Calculated properties

1. Ca3 O4 Zn1 (space group Pmm2): GGA-PBEsol unit cell volume (Z = 1) 119.3 Å³
2. Co3 In1 Y3 (space group Cmcm): HSE (remark: doubtful: it relaxed to a cell whose proportions differ from the given one's by over 8%) unit cell volume 613.9 Å³, number of formula units Z 4
3. Be1 S1 Se4 Zn4 (space group R3m): r²SCAN unit cell volume (hexagonal axes) 629.7 Å³, number of atoms in the cell 30, volume per atom 20.99 Å³
4. As1 Bi1 (space group C2/m): GGA-PBEsol unit cell volume (8 atoms) 221.1 Å³
5. In5 Te6 (space group C2/m): PET-OMAD-S (machine-learned potential) unit cell volume (Z = 2) 659.3 Å³
6. Br5 Fr2 Na3 (space group C2/m): r²SCAN unit cell volume (20 atoms) 725.1 Å³
7. Ag1 Au2 Ba1 Zn2 (space group C2/m): HSE unit cell volume 270.9 Å³, number of formula units Z 2
8. PbOs2O6 (space group P-1): r²SCAN unit cell volume (Z = 2) 219.6 Å³
9. Al6 Nb1 W2 (space group C222): GGA-PBEsol unit cell volume 280.3 Å³, number of atoms in the cell 18
10. Fe2 La1 Si1 (space group R3̄m): r²SCAN+rVV10 unit cell volume (hexagonal axes) 223.0 Å³, number of atoms in the cell 12
11. Cd1 Pb4 S3 Se2 (space group R3m): HSE unit cell volume (hexagonal axes, Z = 3) 787.8 Å³, volume per atom 26.26 Å³
12. V6O (space group P-31m): HSE unit cell volume (Z = 1) 85.06 Å³
13. Ge1 Sm1 Zn1 (space group P6₃/mmc): r²SCAN unit cell volume 252.1 Å³, number of atoms in the cell 12, volume per atom 21.01 Å³
14. rubidium ferrite (RbFeO₂) (space group R3̄m): r²SCAN+U unit cell volume (hexagonal axes) 162.5 Å³, number of atoms in the cell 12
15. Sr2HfZrO6 (space group P4/mbm): PET-OMAD-S (machine-learned potential) unit cell volume 271.1 Å³, number of formula units Z 2
16. Ga1 In1 N2 Ti4 (space group P6̄m2): r²SCAN unit cell volume 108.7 Å³, number of formula units Z 1